Nb4NiSi (space group I422, No. 97) | DFT (r2SCAN) | unscreened plasma energy of free electrons 2.65 eV | lowest plasmon 19.85 eV | sunlight absorbed by an opaque piece 41 % | daylight through a 10 nm film 18 % | width of hyperbolic range 0.00 eV | mean interband ε2 from 800 to 2500 nm 51
FeRu2Ta3 (space group Cmmm, No. 65) | DFT (r2SCAN) | unscreened plasma energy of free electrons 4.29 eV | least unscreened plasma energy over polarisations 3.31 eV | lowest plasmon 16.54 eV | sunlight absorbed by an opaque piece 42 % | daylight through a 10 nm film 19 % | width of hyperbolic range 0.00 eV